{"formula": "ordered Mg0.2Zn0.8S", "sg": "R3m", "xc": "PET-OMAD-S (machine-learned potential)", "unit cell volume (hexagonal axes, 30 atoms) [Å³]": 595.7}
{"formula": "ordered Si1.5Ge1.5N4", "sg": "R3", "xc": "PBE+D3(BJ)", "unit cell volume (hexagonal axes) [Å³]": 446.2, "number of atoms in the cell": 42}
{"formula": "MgAg6Au", "sg": "P4/mmm", "xc": "r2SCAN", "volume of the conventional unit cell [Å³]": 139.0, "number of atoms in the cell": 8}
{"formula": "Cr3GeC2", "sg": "P63/mmc", "xc": "r2SCAN", "unit cell volume [Å³]": 131.0, "number of formula units Z": 2}
{"formula": "MnIr4", "sg": "I4/m", "xc": "HSE06", "remark": "not the ground state", "cell volume V [Å³]": 140.8, "number of atoms in the cell": 10, "volume per atom [Å³]": 14.08}
{"formula": "ordered CdS0.5Se0.5", "sg": "I41/amd", "xc": "optB88-vdW", "volume of the unit cell (16 atoms) [Å³]": 361.8}
{"formula": "NbWIrCu", "sg": "Pmm2", "xc": "r2SCAN+SOC", "unit cell volume [Å³]": 59.29, "number of formula units Z": 1}
{"formula": "V2MnSi6", "sg": "C222", "xc": "r2SCAN", "unit cell volume (Z = 2) [Å³]": 217.8}
{"formula": "wurtzite mercury sulfide", "xc": "r2SCAN", "unit cell volume [Å³]": 104.8, "number of formula units Z": 2}
{"formula": "ordered Sc0.6Al0.4N", "sg": "R-3m", "xc": "PBE", "volume of the unit cell (hexagonal axes) [Å³]": 308.4, "number of atoms in the cell": 30}
{"formula": "Li3In2(PO4)3", "sg": "R-3", "xc": "r2SCAN", "unit cell volume (hexagonal axes) [Å³]": 1471, "number of atoms in the cell": 120}
{"formula": "strontium titanate", "sg": "Imma", "xc": "Hartree-Fock", "remark": "doubtful", "cell volume [Å³]": 238.9, "number of formula units Z": 4}
{"formula": "NiPdCu4Zn6", "sg": "I4/mmm", "xc": "PBEsol", "conventional cell volume (Z = 2) [Å³]": 298.8}
{"formula": "BiZnFe11O19", "sg": "P63mc", "xc": "r2SCAN+U", "volume of the conventional unit cell (Z = 2) [Å³]": 705.3}
{"formula": "rhombohedral Sb2Se3", "sg": "R-3m", "xc": "LDA", "volume of the conventional unit cell (hexagonal axes) [Å³]": 384.0, "number of atoms in the cell": 15, "volume per atom [Å³]": 25.60}
{"formula": "LaMo2SbO9", "sg": "C2/c", "xc": "r2SCAN", "cell volume V [Å³]": 1779, "number of formula units Z": 8}
{"formula": "Y4InS2", "sg": "Cmcm", "xc": "r2SCAN", "conventional cell volume (Z = 4) [Å³]": 704.2}
{"formula": "BiTeF", "sg": "P63mc", "xc": "LDA", "unit cell volume [Å³]": 152.5, "number of formula units Z": 2}
{"formula": "MnPbAs", "sg": "P4/nmm", "xc": "r2SCAN", "volume of the unit cell (Z = 2) [Å³]": 139.7}
{"formula": "Pr2PdSnO7", "sg": "Imma", "xc": "PBEsol", "conventional cell volume [Å³]": 583.0, "number of atoms in the cell": 44, "volume per atom [Å³]": 13.25}
{"formula": "CoP2", "sg": "Pa-3", "xc": "LDA", "conventional cell volume [Å³]": 152.3, "number of formula units Z": 4}
{"formula": "Al4PSb2As", "sg": "Cm", "xc": "PET-MAD-S 1.6 (machine-learned potential)", "conventional cell volume [Å³]": 405.5, "number of formula units Z": 2, "volume per atom [Å³]": 25.34}
{"formula": "VPbO2", "sg": "R-3m", "xc": "HISS", "unit-cell volume (hexagonal axes) [Å³]": 171.5, "number of atoms in the cell": 12, "volume per atom [Å³]": 14.29}
{"formula": "lithium bismuthide", "sg": "P63/mmc", "xc": "MS2", "cell volume V (8 atoms) [Å³]": 165.7}